DFT results

CuCrTe2 (space group R-3m, No. 166) by GGA-PBEsol => unit cell volume (hexagonal axes, 12 atoms) 312.7 Å³